DFT results

Crystal & Symmetry & Method & Theoretical excess of the least direct gap over the band gap by DD-RSH-CAM [eV] \\
\hline
BiAlTeCl4 & I-4 & DD-RSH-CAM with spin-orbit coupling & 0.02 \\
NaO$_3$V & R3c, rhombohedral & DD-RSH-CAM & 0.22 \\
AlPO4 & P-43m & DD-RSH-CAM & 1.04 \\
BC$_5$Na & P-6m2, hexagonal & DD-RSH-CAM & 0.26 \\